Computed values

formula	symmetry	system	method	remark	result
GeO₆Te₂	P2₁/c	native germanium interstitial (Geᵢ)	r2SCAN with HSE06 band edges	further charges may be stable	unpaired electrons (charge +4) 0.00; unpaired electrons (charge +2) 0.00; unpaired electrons (charge +1) 1; unpaired electrons (charge 0) 0.00
Cd₂SSe	P4̄m2	native selenium interstitial (Seᵢ)	r2SCAN+rVV10 with HSE06 band edges	-	unpaired electrons (charge +2) 0.00; unpaired electrons (charge +1) 1; unpaired electrons (charge 0) 0.00
O₃SeZn	Pnma	sulfur substituting for oxygen (S_O), Wyckoff position 8d at (0.19, 0.08, 0.37)	r2SCAN with HSE06 band edges	further charges may be stable	unpaired electrons (charge +3) 1; unpaired electrons (charge +2) 0.00; unpaired electrons (charge 0) 0.00; unpaired electrons (charge -4) 0.00
Bi₂O₆Te	P2₁/c	tellurium vacancy (V_Te)	r2SCAN with HSE06 band edges	-	unpaired electrons (charge -3) 1; unpaired electrons (charge -6) 0.00
Ca4NiO6	R-3c	Ca on Ni's site	r2SCAN with HSE06 band edges	further charges may be stable	unpaired electrons (charge 0) 0.00; unpaired electrons (charge -1) 1; unpaired electrons (charge -2) 0.00
Ba₂Sn	Pnma	native tin interstitial (Snᵢ)	r2SCAN with HSE06 band edges	further charges may be stable	unpaired electrons (charge +1) 1
Ag₂BeS₄Sn	I4̄	antimony substituting for tin (Sb_Sn)	r2SCAN with HSE06 band edges	-	unpaired electrons (charge +1) 0.00; unpaired electrons (charge 0) 1; unpaired electrons (charge -1) 0.00
N₅Si₃Y	P2₁2₁2₁	zirconium substituting for yttrium (Zr_Y)	r2SCAN with HSE06 band edges	-	unpaired electrons (charge +1) 0.00; unpaired electrons (charge 0) 1; unpaired electrons (charge -1) 2; unpaired electrons (charge -2) 1
lakargiite (CaO₃Zr)	-	oxygen vacancy (V_O), Wyckoff position 4c at (0.46, 0.25, 0.61)	r2SCAN with HSE06 band edges	further charges may be stable	unpaired electrons (charge +2) 0.00; unpaired electrons (charge +1) 1; unpaired electrons (charge 0) 0.00
scheelite-type BaWO4	I41/a	W vacancy	r2SCAN with HSE06 band edges	-	unpaired electrons (charge +2) 2; unpaired electrons (charge +1) 1; unpaired electrons (charge 0) 0.00; unpaired electrons (charge -1) 1; unpaired electrons (charge -3) 1; unpaired electrons (charge -4) 0.00
C₁₇H₁₇ClN₂O₃	P1̄	oxygen vacancy (V_O), 2i site at (0.36, 0.1, 0.65)	r2SCAN+rVV10 with HSE06 band edges	Its formation energy is below zero at every Fermi level, so either the crystal takes up this defect in bulk, or a competing phase that would limit it isn't listed	unpaired electrons (charge 0) 0.00; unpaired electrons (charge -1) 1; unpaired electrons (charge -2) 0.00
delafossite AlCuO₂	R3̄m	copper-on-aluminum antisite defect (Cu_Al)	r2SCAN with HSE06 band edges	further charges may be stable	unpaired electrons (charge 0) 2; unpaired electrons (charge -1) 1; unpaired electrons (charge -2) 0.00
Ba3SrO4	Cmmm	V on Sr's site	r2SCAN with HSE06 band edges	further charges may be stable	unpaired electrons (charge +3) 0.00; unpaired electrons (charge +2) 1; unpaired electrons (charge 0) 3
LaO₈RbW₂	C2/m	niobium substituting for tungsten (Nb_W), Wyck. 4h, x/a = 0, y/b = 0.34, z/c = 0.5	r2SCAN with HSE06 band edges	-	unpaired electrons (charge +2) 1; unpaired electrons (charge +1) 0.00; unpaired electrons (charge 0) 1; unpaired electrons (charge -1) 0.00
FNa₅O₁₆Pr₄Si₄	I4̄	fluorine vacancy (V_F)	r2SCAN with HSE06 band edges	-	unpaired electrons (charge +1) 0.00; unpaired electrons (charge 0) 1; unpaired electrons (charge -1) 0.00
Ag₃BO₃	R3̄c	nickel substituting for silver (Ni_Ag)	r2SCAN with HSE06 band edges	-	unpaired electrons (charge +1) 2; unpaired electrons (charge 0) 1
RuAsTe	P21/c	F on Te's site	r2SCAN with HSE06 band edges	further charges may be stable	unpaired electrons (charge +1) 0.00; unpaired electrons (charge 0) 1; unpaired electrons (charge -1) 0.00
AgBaFTe	P4/nmm	native fluorine interstitial (Fᵢ)	r2SCAN+rVV10 with HSE06 band edges	-	unpaired electrons (charge 0) 1; unpaired electrons (charge -1) 0.00
double perovskite Ba₂O₆ScTa	Fm3̄m	magnesium substituting for scandium (Mg_Sc)	r2SCAN with HSE06 band edges	-	unpaired electrons (charge +2) 1; unpaired electrons (charge +1) 0.00; unpaired electrons (charge 0) 1; unpaired electrons (charge -1) 0.00
F₆SnZr	P2/c	fluorine vacancy (V_F), 4g site at (0.11, 0.2, 0.03)	r2SCAN+rVV10 with HSE06 band edges	further charges may be stable	unpaired electrons (charge +1) 0.00; unpaired electrons (charge 0) 1; unpaired electrons (charge -1) 0.00
B-Ta2O5	C2/c	O vacancy, site 8f at 0.11 0.45 0.97	r2SCAN with HSE06 band edges	further charges may be stable	unpaired electrons (charge +2) 0.00; unpaired electrons (charge +1) 1; unpaired electrons (charge 0) 0.00
BaO₇Pr₂Sc₂	P4₂/mnm	magnesium substituting for scandium (Mg_Sc)	r2SCAN with HSE06 band edges	-	unpaired electrons (charge 0) 1; unpaired electrons (charge -1) 0.00
InO₄Sb	P2₁/c	silicon substituting for antimony (Si_Sb)	r2SCAN with HSE06 band edges	-	unpaired electrons (charge 0) 1; unpaired electrons (charge -1) 0.00
hexagonal GaN	-	potassium substituting for gallium (K_Ga)	r2SCAN with HSE06 band edges	-	unpaired electrons (charge +1) 3; unpaired electrons (charge 0) 2; unpaired electrons (charge -1) 1; unpaired electrons (charge -2) 0.00
B₁₀O₂₁Pb₆	P1̄	fluorine substituting for oxygen (F_O), 2i site at (0.45, 0.78, 0.47)	r2SCAN with HSE06 band edges	-	unpaired electrons (charge +1) 0.00; unpaired electrons (charge 0) 1; unpaired electrons (charge -1) 0.00
tetragonal scheelite BiO₄V	-	vanadium vacancy (Vac_V)	r2SCAN with HSE06 band edges	-	unpaired electrons (charge +3) 0.00; unpaired electrons (charge +2) 3; unpaired electrons (charge -1) 2; unpaired electrons (charge -5) 0.00
Cu2HfSe3	C2/m	Fe on Hf's site	r2SCAN with HSE06 band edges	further charges may be stable	unpaired electrons (charge -1) 5
MgGa2Se2S2	R-3m	S vacancy	r2SCAN+rVV10 with HSE06 band edges	further charges may be stable	unpaired electrons (charge +2) 0.00; unpaired electrons (charge +1) 1; unpaired electrons (charge 0) 0.00
BaPdS₂	Cmcm	phosphorus substituting for sulfur (P_S)	r2SCAN+rVV10 with HSE06 band edges	-	unpaired electrons (charge +1) 0.00; unpaired electrons (charge 0) 1; unpaired electrons (charge -1) 0.00
Ca₂O₄Zr	Pbam	fluorine substituting for oxygen (F_O), Wyck. 4h, x/a = 0.14, y/b = 0.81, z/c = 0.5	r2SCAN with HSE06 band edges	further charges may be stable	unpaired electrons (charge +1) 0.00; unpaired electrons (charge 0) 1
CrK₃MnO₈	R3m	native chromium interstitial (Crᵢ)	r2SCAN with HSE06 band edges	further charges may be stable	unpaired electrons (charge +1) 5
weberite-type Ca₂O₇Sb₂	-	calcium vacancy (V_Ca), Wyckoff position 4c at (0.25, 0.25, 0.25)	r2SCAN with HSE06 band edges	-	unpaired electrons (charge -1) 1; unpaired electrons (charge -2) 0.00